DFT results

1. AgTe2Se3 (I4/mmm): r2SCAN+rVV10 electronic DOS at the Fermi energy 0.45 per eV per atom
2. SrCa2RhIn (P4/mmm): DFT-r2SCAN electronic DOS at the Fermi energy 0.50 per eV per atom
3. BiSb2 (Cm): r2SCAN+rVV10 electronic DOS at the Fermi energy 0.046 per eV per atom
4. La3CuZn2 (Cmmm): DFT-r2SCAN electronic DOS at the Fermi energy 0.89 per eV per atom
5. SrFePu2N4 (Cmcm): DFT-r2SCAN electronic DOS at the Fermi energy 0.36 per eV per atom
6. NiIrSb6 (C2/m): r2SCAN+rVV10 electronic DOS at the Fermi energy 0.39 per eV per atom
7. Na4Si23 (Pm-3n): DFT-r2SCAN electronic DOS at the Fermi energy 0.29 per eV per atom
8. Mg14ZrAl (P-6m2): DFT-r2SCAN electronic DOS at the Fermi energy 0.37 per eV per atom
9. MgZrPd2Bi2 (I-42d): DFT-r2SCAN electronic DOS at the Fermi energy 0.010 per eV per atom
10. Y6Ag5Sb (Immm): DFT-r2SCAN electronic DOS at the Fermi energy 0.70 per eV per atom
11. Fe3Sb(PO4)4 (Pm): r2SCAN+U electronic DOS at the Fermi energy 0.11 per eV per atom
12. AgGa6Al12 (R-3): DFT-r2SCAN electronic DOS at the Fermi energy 0.37 per eV per atom
13. La2Ir3AuAs4 (P-4m2): DFT-r2SCAN electronic DOS at the Fermi energy 0.48 per eV per atom
14. Ba2MgZnBi4 (I-4m2): r2SCAN+rVV10 electronic DOS at the Fermi energy 0.13 per eV per atom
15. Mg8ZnAl2 (Immm): DFT-r2SCAN electronic DOS at the Fermi energy 0.34 per eV per atom
16. Ti3Nb2B6 (Cmmm): DFT-r2SCAN electronic DOS at the Fermi energy 0.30 per eV per atom
17. LaPd5Sn2 (Immm): DFT-r2SCAN electronic DOS at the Fermi energy 0.60 per eV per atom
18. Y4MnSn8 (Pmm2): DFT-r2SCAN electronic DOS at the Fermi energy 0.36 per eV per atom
19. LaRh4Zn8 (I4/mmm): DFT-r2SCAN electronic DOS at the Fermi energy 0.37 per eV per atom
20. Sr2AgZn (Amm2): DFT-r2SCAN electronic DOS at the Fermi energy 0.67 per eV per atom
21. La6PtSe3S2 (C2/m): r2SCAN+rVV10 electronic DOS at the Fermi energy 0.50 per eV per atom
22. Sr2GaSn3 (Pmm2): DFT-r2SCAN electronic DOS at the Fermi energy 0.37 per eV per atom
23. La2Pd3Al9 (Cmcm): DFT-r2SCAN electronic DOS at the Fermi energy 0.41 per eV per atom
24. TiTc4Al (Cmmm): DFT-r2SCAN electronic DOS at the Fermi energy 0.38 per eV per atom